DFT results

monoclinic PbTlKI₄ (space group #8) by r2SCAN+rVV10 → electron band mass 0.43 m_e
monoclinic Cd₂K₂SSe₂ (space group #12) by GGA-PBEsol → electron band mass 0.19 m_e